| Formula | Method | Band offset VBM(MoS₂) − VBM(RbO) [eV] | Band offset CBM(MoS₂) − CBM(RbO) [eV] |
|---|---|---|---|
| MoS₂(0001) (P6₃/mmc)/RbO(013) (Immm) heterojunction | r2SCAN+rVV10 with HSE06 band edges | -0.401 | -2.45 |